Calculated properties

Crystal	Symmetry	System	Theory	Remark	Result
BaIrNiAu	#160	-	PBEsol	-	lowest Γ-point phonon frequency excluding acoustic modes (imaginary reported as negative) 45.34 cm^-1; basal-plane ρe-ph at 300 K 15.75 μΩ cm; phonon resistivity ρph parallel to c at T = 300 K 80.48 μΩ cm; total EPC strength λ 0.487; electron mean free path at 300 K 16.20 nm
Cm ScAl3N4(010) [wurtzite (11-20)] on Pca21 Bi2MoO6(120)	-	-	r2SCAN+rVV10	-	work of separation per unit area 1.59 J m-2; shortest interatomic distance across the interface 1.76 Å; interface dipole -0.49 eV
La₂Y₃LuO₉	#156	[0001] axis strained uniaxially by -3.6%	HSE06@PBE	-	calculated smallest direct gap 5.613 eV
SrLaAl3O7	Cmm2	holes	HSE06 with spin–orbit coupling	The holes are so heavy that they may hop rather than move in bands, which the calculation assumes	S at carrier concentration 1e+18 cm⁻³ and T = 900 K 837 uV/K; S at carrier concentration 1e+19 cm⁻³ and T = 900 K 639 uV/K; S at carrier concentration 1e+20 cm⁻³ and T = 900 K 441 uV/K; S at carrier concentration 1e+21 cm⁻³ and T = 900 K 243 uV/K
RbCaSbCl₆	#149	-	PET-MAD-S 1.6 (machine-learned potential)	-	V/N 34 A^3/atom
BiSc₃S₆	#11	for T = 600 K	r2SCAN	-	50% quantile of the κL-weighted phonon frequency distribution 87 cm^-1; 90% quantile of the κL-weighted phonon frequency distribution 238 cm^-1
HfIr2NiGe2	P-4m2	-	MACE-MPA-0 (machine-learned potential)	without LO-TO splitting	highest Γ-point phonon frequency 182 cm^-1
ZnCo(TeO₃)Br₂	#56	-	r2SCAN+U+rVV10	-	magnetization M 0.0 μB/atom
ScInTe₃	#36	-	r2SCAN+rVV10 and r2SCAN	signs depend on the cell's orientation	piezoelectric coefficient d15 6.5 pC/N; piezoelectric coefficient d24 8.5 pC/N; piezoelectric coefficient d31 4.5 pC/N; piezoelectric coefficient d32 -0.5 pC/N; piezoelectric coefficient d33 1.4 pC/N
Na3Nd2DyTe6	C2/m	-	HSE06	4f levels left out	calculated energy gap 1.7 eV
Mo4SSe7	P3m1	-	rVV10	-	E_form -0.4 eV/atom
B₄PAs₂Sb	#160	-0.5% isotropic strain within the (112̄0) plane	PBEsol	-	lowest Γ-point phonon frequency excluding acoustic modes (imaginary reported as negative) 89.54 cm^-1